| Crystal | Space group | Case | Method | Remark | Result |
|---|---|---|---|---|---|
| TiPd4Zn2In | P4/mmm | - | r²SCAN | - | mean Bader charge (Ti) 1.53 e; mean Bader charge (Pd) -0.73 e; mean Bader charge (Zn) 0.34 e; mean Bader charge (In) 0.70 e |
| ScFeCo2C | P4/mmm | neutral Co vacancy, 30-atom cell | HSE06 | - | density of states within about 0.4 eV of the Fermi level 0.199 states/eV per atom; spin polarisation near the Fermi level -20.38 %; net spin moment of the cell 30.19 μB; largest spin moment on one atom 2.934 μB |
| NbMnCo | Imma | - | r²SCAN | - | log moment slope with log volume 1.88; hydrostatic bulk modulus 177 GPa |
| RaTiTeO6 | P-31c | - | r²SCAN | - | electron mass (in the ab plane) 0.74 m_e |
| ordered W0.5Mo0.5S2 | Amm2 | substitutional Nb on the W site, defect formation energy minimized over growth conditions | r²SCAN+rVV10 with HSE06 band edges | - | formation energy with Fermi level in mid gap -0.45 eV |
| Y5Au4Al | P4/mmm | - | r²SCAN | - | electrons per atom (filled shells, Y 4d) 2.1; band centre from the Fermi level (filled shells, Y 4d) -2.52 eV; electrons per atom (filled shells, Au 5d) 9.6; band centre from the Fermi level (filled shells, Au 5d) -5.05 eV; electrons per atom (filled shells, Al 3p) 2.3; band centre from the Fermi level (filled shells, Al 3p) -2.07 eV |
| tetragonal sodium alanate | - | - | HSE06 | - | calculated band gap 5.8 eV |
| Pd13Al2 | P-1 | - | GGA-PBEsol | - | bulk modulus 196 GPa |
| SrLa3Co | Cmmm | - | r²SCAN | - | resistivity times mean free path along worst axis 26.5 ×10⁻¹⁶ Ω m² |
| Ti3RhN | Cmcm | Rh and Ti on each other's sites, charge: 0 | r²SCAN | - | energy to exchange two nearby atoms 3.18 eV |
| Pt3Zn2 | P4/mmm | - | r²SCAN | - | states at the Fermi level per eV per atom of its element (Pt 5d) 0.47; states at the Fermi level per eV per atom of its element (Zn 3d) 0.009 |
| Pd2Ag3Au2 | C2/m | - | r²SCAN | - | colour CIELAB (L*) 80; colour CIELAB (a*) 2; colour CIELAB (b*) 5; colour CIELAB (C*) 5 |
| Ba2GaAl2 | C2/m | - | r²SCAN | - | shear modulus 21.1 GPa; Young's modulus 51.5 GPa; Poisson ratio 0.22; density 4.05 g/cm³; hydrostatic bulk modulus 30.3 GPa; universal anisotropy index 0.31 |
| La6PtO12 | R-3 | - | HSE06 | - | electronic permittivity 5.47; refractive index 2.34; birefringence 0.114; reflectance below the gap 0.161; electronic polarisability 43.6 Å³ per formula unit |
| Heusler YPd2Sn | - | P = 2.5 GPa | HSEsol | - | lowest optical phonon at the zone centre (negative if imaginary) 65.54 cm⁻¹ |
| RhPd2Pt | P4/mmm | - | r²SCAN | - | density 14.3 g/cm³ |
| Ba2CaPd | Pnna | - | r²SCAN | - | volume 46 Å³/atom |
| ZrIr2 contact on GaN(10-10) | - | - | r²SCAN with HSE06 band edges | this method failed its lab check | electron barrier 1.00 eV; hole barrier 2.15 eV |
| Sr2Y2AgAuSe6 | Amm2 | - | PET-OMAD-S (machine-learned potential) | - | bulk modulus 49 GPa |
| In2Cr2TiS6 | C2/m | - | r²SCAN | - | hole mass (normal to the ab plane) 0.17 m_e; hole mass (along a) 1.1 m_e; hole mass (along b) 1.3 m_e |
| SrCa2O3 | P-3m1 | - | r²SCAN | - | highest polar longitudinal frequency 536 cm-1 |
| Ir2Al5 (0001) | P63/mmc | terminated by half a layer of Al over 3 Al | r²SCAN | - | tensile surface stress averaged over directions 0.4 N/m |
| Ti4SiPN2 | P-6m2 | - | r²SCAN | - | bulk modulus 194 GPa |
| Li4Sr3Ge2N6 | C2/m | holes | HSE06+SOC | - | Seebeck coefficient at 300 K (doping 1e+18 per cm³) 601 μV/K; Seebeck coefficient at 300 K (doping 1e+19 per cm³) 403 μV/K; Seebeck coefficient at 300 K (doping 1e+20 per cm³) 208 μV/K; Seebeck coefficient at 300 K (doping 1e+21 per cm³) 55 μV/K |